Simulation summary

formula	space group	functional	mean imaginary dielectric constant ε₂ due to interband transitions at wavelengths of 800 to 2500 nm
CuAg2Au9	P4/mmm	DFT (r2SCAN)	11
ordered Pt3Ga0.5Al0.5	P4/mmm, No. 123	DFT (r2SCAN)	23